Task: estimate the HSEsol result for CsNaPo (100) (#129) (8.0 Å film).
Answer: conduction band minimum below the vacuum level 2.3 eV

Q: What does r²SCAN give for CsRb$_{4}$F$_{5}$ (010) (#12) (6.0 Å film)?
A: The conduction band minimum below the vacuum level is 0.5 eV.

Task: estimate the HSE result for cesium nickel bromide (11$\bar{2}$0) (#194) (outermost layer Br, subsurface CsNiBr, from the bulk band edges).
Answer: conduction band minimum below the vacuum level 3.5 eV

Q: What does r2SCAN+U give for SrCaMn$_{2}$O$_{6}$ (010) (#26) (outermost layer 2 O, subsurface O, from the bulk band edges)?
A: The conduction band minimum below the vacuum level is 5.3 eV.

Q: What does HSE give for LiPdGaF$_{6}$ (10$\bar{1}$0) (#163) (outermost layer LiF$_{2}$ (out of LiGaF$_{4}$), subsurface GaF$_{2}$ (out of LiGaF$_{4}$) and Pd$_{2}$F$_{4}$, from the bulk band edges)?
A: The conduction band minimum below the vacuum level is 4.8 eV.

Q: What does r2SCAN+D4 give for an atomically thin sheet of silicon arsenide?
A: The conduction band minimum below the vacuum level is 3.7 eV.

Task: estimate the r²SCAN result for Gd$_{5}$Y$_{11}$O$_{24}$ ($\bar{3}$11) (#1) (outermost layer 3 O, subsurface 3 O, 3 O, 3 O and Gd$_{3}$Y$_{3}$, from the bulk band edges).
Answer: conduction band minimum below the vacuum level 1.6 eV

Q: What does HSE give for the (10$\bar{1}$0) surface plane of bromellite (beryllium oxide) (outermost layer BeO, subsurface BeO, from the bulk band edges)?
A: The conduction band minimum below the vacuum level is -1.2 eV.
In the lab, BeO (P63mc) shows a surface electron affinity of 1.5 eV.

Task: estimate the HSE result for KLiCrO$_{4}$ (100) (#82) (13.8 Å film).
Answer: conduction band minimum below the vacuum level 3.2 eV

Task: estimate the HSE result for Mg$_{2}$ScTaO$_{6}$ (11$\bar{2}$0) (#146) (outermost layer O, subsurface O and O, from the bulk band edges).
Answer: conduction band minimum below the vacuum level 2.1 eV

Q: What does r²SCAN give for SrBiO$_{3}$ (001) (#14) (outermost layer 2 O, subsurface 2 Bi, from the bulk band edges)?
A: The conduction band minimum below the vacuum level is 4.2 eV.

Task: estimate the r2SCAN+rVV10 result for AgCuAl$_{2}$Te$_{4}$ (102) (#82) (outermost layer AgCuAl$_{2}$Te$_{3}$, subsurface Te, from the bulk band edges).
Answer: conduction band minimum below the vacuum level 3.6 eV

Q: What does HSE give for CaTi2O4-type magnesium aluminate (001) (outermost layer MgO, subsurface O, from the bulk band edges)?
A: The conduction band minimum below the vacuum level is 0.3 eV.

Q: What does HSE give for the (100) surface of RhSi3P3 (P21) (ending in half a plane of Si over P, P, Si and Si, from the bulk band edges)?
A: The conduction band minimum below the vacuum level is 3.9 eV.

Task: estimate the LDA result for the (110) surface plane of cotunnite (lead(II) chloride) (5.4 Å film).
Answer: conduction band minimum below the vacuum level 3.6 eV

Q: What does r2SCAN+rVV10 give for LaYSe$_{3}$ (101) (#62) (outermost layer La (out of LaSe$_{2}$), subsurface 2 Se (out of LaSe$_{2}$) and Se, from the bulk band edges)?
A: The conduction band minimum below the vacuum level is 3.8 eV.

Q: What does r2SCAN+SOC give for the (100) surface of InGa2N2As (Imm2) (3.4 Å film)?
A: The conduction band minimum below the vacuum level is 3.8 eV.

Q: What does r²SCAN give for La$_{2}$Zr$_{2}$O$_{5}$Se$_{2}$ (001) (#139) (outermost layer Se, subsurface La, from the bulk band edges)?
A: The conduction band minimum below the vacuum level is 3.9 eV.

Task: estimate the r²SCAN result for the (010) surface plane of Lu$_{2}$O$_{2}$(O$_{2}$) (#12) (outermost layer LuO$_{2}$, subsurface LuO$_{2}$, from the bulk band edges).
Answer: conduction band minimum below the vacuum level 0.6 eV

Task: estimate the HSE result for titanium trisulfide (001) (#11) (outermost layer 2 S, subsurface Ti, from the bulk band edges).
Answer: conduction band minimum below the vacuum level 4.7 eV

Task: estimate the HSE result for the (11-20) surface of ZnMnS2 (P3m1) (ending in ZnMnS2 over ZnMnS2, from the bulk band edges).
Answer: conduction band minimum below the vacuum level 3.4 eV

Task: estimate the r2SCAN+rVV10 result for the (010) surface of C8H8BF2LiN2O4 (P21/m) (ending in O (out of ON) over O, C, LiBF2, C, O, ON, C, 2 H, C, C, 2 H, 2 H, C, C, 2 H, C, ON, O, C, LiBF2, C, O, ON and C, from the bulk band edges).
Answer: conduction band minimum below the vacuum level 4.5 eV

Q: What does r2SCAN+rVV10 give for InTeI (20$\bar{1}$) (#14) (outermost layer I, subsurface Te and In, from the bulk band edges)?
A: The conduction band minimum below the vacuum level is 4.4 eV.

Task: estimate the r²SCAN result for Zn$_{2}$GaPN$_{4}$ (001) (#82) (outermost layer half a layer of N, subsurface ZnGa, from the bulk band edges).
Answer: conduction band minimum below the vacuum level 2.7 eV